DFT results

compound; symmetry; method; result
Y₂SiAt₂; R3̄m; r2SCAN+rVV10; "hole mass (in the ab plane) 0.51 m_e; hole mass (along c) 4.9 m_e"
InBS₂; R3̄m; r²SCAN; "hole mass (in the ab plane) 0.81 m_e; hole mass (along c) 4.7 m_e"
C₂₀H₁₈Br₄Cl₂I₂N₂O₂; P1̄; r2SCAN+rVV10; "hole mass (at 9° from [110]) 7.9 m_e; hole mass (at 14° from [101]) 10 m_e; hole mass (at 19° from [1−1−1]) 30 m_e"
LiAg(NO₃)₂; C2/c; r²SCAN; "hole mass (at 8° from [101]) 5.2 m_e; hole mass (along b) 9.3 m_e; hole mass (at 11° from [10−1]) 16 m_e"
MnTe2O5; Pbcn; r2SCAN+U; "hole mass (along a) 1.8 m_e; hole mass (along c) 2.1 m_e"
MnZrO3; R-3; r2SCAN+U; "hole mass (in the ab plane) 10 m_e; hole mass (along c) 3.0 m_e"
Pr₂(CN₂)₃; C2/m; r²SCAN; "hole mass (at 3° from c) 0.88 m_e; hole mass (along b) 5.7 m_e; hole mass (at 3° from the normal to the bc plane) 20 m_e"
Tl₄Ta₂Se₁₁; P1̄; r2SCAN+rVV10; "hole mass (at 19° from [11−1]) 1.2 m_e; hole mass (at 16° from [1−10]) 2.0 m_e; hole mass (at 7° from [111]) 5.3 m_e"
Na₃CrH₇; Cm; r²SCAN; "hole mass (at 15° from the normal to the ab plane) 16 m_e; hole mass (at 15° from a) 21 m_e"
SnGe₂Se₆; C2/c; r2SCAN+rVV10; "hole mass (at 18° from the normal to the bc plane) 0.88 m_e; hole mass (along b) 1.1 m_e; hole mass (at 18° from c) 1.8 m_e"
Li₃Mg₂AuO₆; C2/m; r²SCAN; "hole mass (at 7° from [101]) 1.4 m_e; hole mass (at 7° from [10−1]) 2.6 m_e; hole mass (along b) 15 m_e"
Cs2Li2RhO4; Immm; r²SCAN; "hole mass (along a) 2.3 m_e; hole mass (along b) 13 m_e"